| crystal | symmetry | theory | result |
|---|---|---|---|
| Cl40 La7 Tl16 U1 | Cm | r2SCAN+rVV10 | unit cell volume (Z = 2) 3607 Å³ |
| Bi1 Na2 O4 Y1 | P2/m | MACE-MPA-0 (machine-learned potential) | unit cell volume 120.0 Å³; number of atoms in the cell 8 |
| Al2 Co1 | P4/mmm | HSE12 | unit cell volume (Z = 1) 42.91 Å³; volume per atom 14.30 Å³ |
| Ga2AlNP2 | I-4m2 | r2SCAN+rVV10 | unit cell volume 203.1 Å³; number of formula units Z 2; volume per atom 16.92 Å³ |
| Al1 Mg3 Y3 Zn2 | P6̄2m | LDA | unit cell volume (Z = 1) 194.0 Å³ |
| Hf2 S2 Se4 Sn1 | P3m1 | rev-vdW-DF2 | unit cell volume (9 atoms) 219.8 Å³ |
| Ba1 Ir2 O6 | P3̄1m | mBEEF | unit cell volume (Z = 1) 136.5 Å³; volume per atom 15.17 Å³ |
| Ag1 Al1 Sr1 | P6̄2m | HSE12s | unit cell volume 229.8 Å³; number of atoms in the cell 9 |
| Te3 Zr1 | P2₁/m | r2SCAN+D3(BJ) | unit cell volume (8 atoms) 236.6 Å³; volume per atom 29.57 Å³ |
| Co2 Cu1 Fe1 N1 | P4/mmm | r²SCAN | unit cell volume 52.35 Å³; number of atoms in the cell 5; volume per atom 10.47 Å³ |
| Tl2MgF4 | I4/mmm | rev-vdW-DF2 | unit cell volume 232.3 Å³; number of atoms in the cell 14; volume per atom 16.59 Å³ |
| Si64O | R-3m | r²SCAN | unit cell volume (hexagonal axes) 3912 Å³; number of formula units Z 3 |
| B1 Ir1 Pt6 Rh2 | R3m | r²SCAN | unit cell volume (hexagonal axes, Z = 3) 421.5 Å³ |
| Bi1 Cu1 O1 Te1 | P4/nmm | PET-OMAD-S (machine-learned potential) | unit cell volume 152.4 Å³; number of formula units Z 2 |
| Al1 In5 N6 | R3 | r²SCAN | unit cell volume (hexagonal axes, 36 atoms) 526.1 Å³ |
| Fr1 H1 Se1 | I4/m | r2SCAN+rVV10 | unit cell volume (24 atoms) 700.8 Å³ |
| PtSn2O6 | P42/mnm | r²SCAN | unit cell volume 210.8 Å³; number of formula units Z 2; volume per atom 11.71 Å³ |
| Ba3CaMgSi2N6 | Cc | r²SCAN | unit cell volume (Z = 4) 867.9 Å³ |
| Nb1 Rh2 | I4/mmm | TM | unit cell volume 89.98 Å³; number of formula units Z 2; volume per atom 15.00 Å³ |
| Co2 N1 | Pnnm | PBEsol | unit cell volume 52.87 Å³; number of atoms in the cell 6; volume per atom 8.811 Å³ |
| Au1 In1 Tb1 | P6̄2m | r²SCAN | unit cell volume 205.8 Å³; number of formula units Z 3; volume per atom 22.87 Å³ |
| Al3 As2 Ga2 P1 Sb2 | Cm | LDA | unit cell volume (20 atoms) 480.3 Å³; volume per atom 24.02 Å³ |
| rock-salt SrS | Fm-3m | PET-OMat-S (machine-learned potential) | unit cell volume 222.8 Å³; number of atoms in the cell 8; volume per atom 27.85 Å³ |
| YTiPt2 | P4/mmm | SCAN+rVV10 | unit cell volume (Z = 1) 71.44 Å³ |
| Al1 As2 Ga1 In1 Sb1 | Pm | r²SCAN | unit cell volume (Z = 2) 320.6 Å³ |
| Hf1 Sc1 Ti4 | P6̄ | PBEsol | unit cell volume 110.9 Å³; number of formula units Z 1 |
| Cd1 I2 O1 | P1̄ | r2SCAN+rVV10 | unit cell volume (48 atoms) 1340 Å³; volume per atom 27.91 Å³ |
| Ca2 Mn1 S3 | P3̄m1 | r²SCAN | unit cell volume 126.7 Å³; number of atoms in the cell 6 |
| Co1 Ir1 Mo6 | Pm3̄ | PET-OMat-S (machine-learned potential) | unit cell volume 120.1 Å³; number of atoms in the cell 8; volume per atom 15.01 Å³ |
| Ba2 Ga1 Mg2 | C2/c | PBEsol | unit cell volume (20 atoms) 652.3 Å³ |
| Co2 Cr1 | P2₁/m | MEAM (force field) | unit cell volume 66.95 Å³; number of atoms in the cell 6 |
| H1 S1 Sc1 | P6̄m2 | r²SCAN | unit cell volume 37.37 Å³; number of formula units Z 1; volume per atom 12.46 Å³ |